Calculated properties

Calculations on cubic germanium monosulfide (space group Fm-3m, no. 225) with rev-vdW-DF2 yield a unit-cell volume (Z = 4) of 158.4 Å³.
With r2SCAN+rVV10, we obtain for Sr2Ca2Be3(SO4)F12 (space group P-4) a conventional cell volume (24 atoms) of 276.2 Å³.
Calculations on half-Heusler ZrCoSb with revTPSS yield a unit-cell volume of 219.1 Å³, a number of atoms in the cell of 12 and a volume per atom of 18.26 Å³.
Calculations on PaCI (space group Pmmn, no. 59) with r2SCAN+rVV10 yield a unit cell volume of 170.3 Å³, a number of atoms in the cell of 6 and a volume per atom of 28.39 Å³.
Calculations on Li5Ga2Al3O10 (space group P-1, no. 2) with r²SCAN yield a volume of the unit cell of 166.4 Å³ and a number of formula units Z of 1.
Calculations on TiWRu2 (space group Cmcm, no. 63) with GGA-PBEsol yield a unit cell volume of 230.1 Å³, a number of atoms in the cell of 16 and a volume per atom of 14.38 Å³.
Calculations on Hg2BOF3 (space group Pnma, no. 62) with r2SCAN+rVV10 yield a unit cell volume (28 atoms) of 430.9 Å³.
Calculations on magnesium germanium nitride (space group Cm, no. 8) with r²SCAN yield a unit cell volume (Z = 4) of 188.5 Å³.
With r²SCAN, we obtain for Ra2YPO6 (space group Fm-3m) a volume of the conventional unit cell (Z = 4) of 538.7 Å³.
Calculations on Ti4N5 (space group I4/m, no. 87) with GGA-PBEsol yield a unit cell volume (Z = 2) of 179.3 Å³.
With rev-vdW-DF2, we obtain for Cs2AuCl6 (space group Cmmm, no. 65) a volume of the unit cell of 580.9 Å³ and a number of atoms in the cell of 18.
With GGA-PBEsol, we obtain for Pb4SSe2Te (space group P4/mmm, no. 123) a cell volume V of 232.5 Å³, a number of atoms in the cell of 8 and a volume per atom of 29.07 Å³.
Calculations on MnSn2 (space group I4/mcm) with revPBE yield a conventional cell volume (Z = 4) of 249.2 Å³ and a volume per atom of 20.77 Å³.
Calculations on ZnMnSi2O6 (space group C2/c) with r²SCAN yield a unit cell volume of 460.0 Å³ and a number of atoms in the cell of 40.
With SCAN+rVV10, we obtain for H (space group Pa-3) (remark: doubtful: the pseudopotential, basis or grid may have caused an error) a cell volume (8 atoms) of 79.49 Å³.
Calculations on MgCdVO4 (space group Cm, no. 8) with revPBE0 yield a unit cell volume of 174.2 Å³ and a number of atoms in the cell of 14.